First-principles data

## trigonal PbGe7 in P3m1
PBE results
unit cell volume (8 atoms): 210.2 Å³

## hexagonal Mg4NiPdGe2 in P-6m2
r2SCAN results
volume of the unit cell (8 atoms): 136.1 Å³